r2SCAN predicts that Bi2Ge3S6 (C2/m, No. 12) has a mean electron mass of 0.54 m_e.
r²SCAN with HSE06's shift gives a-Se51As40In9 (remark: a learned potential made the glass) a refractive index at 1550 nm of 3.026.
r²SCAN shifted to the HSE06 gap gives the yttrium bismuth oxide Y2Bi2O7 (P21, No. 4) a refractive index at 589 nm (nearly perpendicular to the ab plane) of 2.29, a refractive index at 589 nm (along b) of 2.32 and a refractive index at 589 nm (at 3° from a) of 2.43.
r2SCAN gives YNiAl5 intermetallic (P4/mmm, No. 123) a bulk modulus of 97 GPa.
r²SCAN+rVV10 predicts that a Cr(110) coating on TiO2-ended BaTiO3(001) (cubic perovskite type) has a spacing of 1.63 Å.
r²SCAN shifted to the HSE06 gap predicts that Ca2YSbO6 (Pc, No. 7) has an onset of direct absorption at 1 per μm of 6.00 eV, a calculated onset above band gap of 0.24 eV, an onset of direct absorption at 10 per μm of 6.40 eV, a direct absorption at 589 nm of 0.00 per μm and an efficiency of an ideal solar cell 0.5 μm thick by direct absorption of 0.0 %.
r2SCAN predicts that LaRhPt intermetallic (Imma, No. 74) has an absorption of a small sphere in water (400 to 700 nm) of 13 μm²/μm³ and an absorption of a small sphere in water (700 to 1350 nm) of 3.1 μm²/μm³.
HSE06 on a learned potential's paths predicts that Mg migration by the vacancy mechanism in Mg2Mo3O8 (P63mc) (charge: 2, path: the easiest) has a migration barrier of 1.08 eV.
r2SCAN gives SrNF (C2/m) an elastic constant (C11) of 112 GPa, an elastic constant (C12) of 48.6 GPa, an elastic constant (C13) of 49.7 GPa, an elastic constant (C22) of 114 GPa, an elastic constant (C23) of 44.7 GPa and an elastic constant (C33) of 118 GPa.
r²SCAN+rVV10 predicts that the potassium calcium zirconium selenide K2CaZrSe4 (P2/m, No. 10) (absolute temperature 300 K) has a lattice thermal conductivity (a) of 2.8 W/(m K), a lattice thermal conductivity (b) of 3.7 W/(m K) and a lattice thermal conductivity (c) of 2.2 W/(m K).
HSE06 gives Na1.5Li1.5CrF6 garnet a calculated least direct gap of 6.02 eV.
r²SCAN+U gives CoO (R-3m) a mean on site force constant (Co) of 169 N/m and a mean on site force constant (O) of 148 N/m.
PBEsol gives the cobalt nickel selenide Co5NiSe8 (F-43m, No. 216) a density of states within about 0.4 eV of the Fermi level of 0.620 states/eV per atom.
r2SCAN gives EuCm3(PO4)4 (Cm, No. 8) an energy above hull of 9 meV/atom, a cohesive energy of 6.12 eV/atom, a density of 6.85 g/cm³ and a net moment of 13 μB per formula unit.
HSE06 + SOC gives holes in Ag2HgGeS4 (I-42m) a highest power factor over relaxation time (with a coefficient of at least 100 microvolt per K, 300 K) of 20 ×10¹⁰ W/(m K² s).
r²SCAN with HSE06 band edges gives N on O's site in Sr4Zr3TiO12 (P-1) (site 2i at 0.24 0.73 0.53, in the growth that favours it most) a formation energy with Fermi level at valence band top (charge +3) of -3.39 eV, a formation energy with Fermi level at valence band top (charge +2) of -1.60 eV, a formation energy with Fermi level at valence band top (charge 0) of 2.19 eV and a formation energy with Fermi level at valence band top (charge -1) of 4.01 eV.